| compound | symmetry | system | theory | remark | result |
|---|---|---|---|---|---|
| SrCu5 intermetallic | F-43m | at the lattice parameters of SrAu5 | r2SCAN+SOC | - | density of states within about 0.2 eV of the Fermi energy 0.472 states/eV per atom |
| CoNiAgCu intermetallic | Pmm2 | - | r2SCAN+rVV10 | - | atomic volume 12.5 A^3/atom |
| BaCu2Te2Se6 | P-1 | - | r2SCAN+rVV10 shifted to the HSE06 gap | - | computed energy difference ΔE (absorption onset minus band gap) 0.14 eV; direct optical absorption onset E_onset at 10 μm⁻¹ 0.76 eV; maximum theoretical PV efficiency for a 0.5-micrometer-thick absorber (direct absorption only) 10.1 % |
| lanthanum cobalt iridium arsenide (La2CoIr4As3) | P-4m2 | - | r2SCAN meta-GGA | - | atomic volume 18.3 A^3/atom |
| Mo(110) on CaWO4(112) (scheelite structure) | - | - | r2SCAN+rVV10 | - | interfacial distance 1.28 Å |
| TbPt2In intermetallic | P63/mmc | - | r2SCAN meta-GGA | - | bulk modulus B 135 GPa |
| MgMnTe2 | P3m1 | - | r2SCAN+rVV10 | - | calculated density 4.36 g cm⁻³; energy relative to the most stable decomposition products 74 meV atom⁻¹; cohesive energy (E_coh) 3.30 eV atom⁻¹ |
| La2Au3 | Cmcm | - | r2SCAN meta-GGA | metallic, and in good metals electrons carry most of the heat | Pugh's ratio B/G 5.76; longitudinal acoustic velocity 2.84 km/s; transverse sound velocity 1.07 km/s; average elastic wave velocity vm 1.21 km/s; Debye temp. 122 K; minimum phonon thermal conductivity 0.32 W m-1 K-1 |
| GeO | P212121 | - | DD-r2SCANH with spin-orbit coupling | - | computed bandgap 1.96 eV |
| tantalum platinum selenide (Ta2PtSe7) | C2/m | - | HSE06 hybrid DFT | - | computed bandgap 0.00 eV |
| TiPt12Zn3 | P4/mmm | - | r2SCAN meta-GGA | - | L* 85; CIELAB a* (+ red, − green) -1; color parameter b* 4; C* (CIELAB color) 4 |
| Cs3YF7 | Cm | - | HSE06 hybrid DFT | - | largest absolute integrated magnetization in any F atomic sphere 0.48 μ_B |
| C | Fd-3m | S_C-O_C complex | r2SCAN meta-GGA | - | pair binding energy for (O_C–S_C)^{+2} formed from O_C^{0} + S_C^{+2} (positive = bound) 2.54 eV; pair binding energy for (O_C–S_C)^{+1} formed from O_C^{0} + S_C^{+1} (positive = bound) 3.73 eV |
| C7H8ClNO6 | P-1 | - | r2SCAN+rVV10 | - | shortest H–O bond length 0.99 Å; shortest H–N bond length 1.03 Å; shortest C–H bond length 1.08 Å; shortest C–O bond length 1.22 Å; shortest C–C distance 1.38 Å; shortest O–Cl bond length 1.45 Å |
| PtNi2Al3 intermetallic | P4/mmm | - | HSEsol | - | frequency of the lowest Γ-point optical mode (negative values denote imaginary frequencies) 88.83 cm⁻¹ |
| Ti6InSn intermetallic | Pm-3 | - | r2SCAN meta-GGA | - | elastic shear modulus 63.4 GPa; Young's modulus 160 GPa; Poisson's coefficient ν 0.26; calculated density 5.89 g cm⁻³; bulk modulus 112 GPa; universal anisotropy 0.31 |